Calculated properties

According to a model fitted to full electron-phonon transport (PBEsol, on bands fitted to HSE06's, with spin-orbit coupling), calcium hexafluorotitanate (Fm-3m, No. 225) has a best power factor with holes, as a mean over directions, by a model fitted to full matrix elements of 3.5 μW/(cm K²).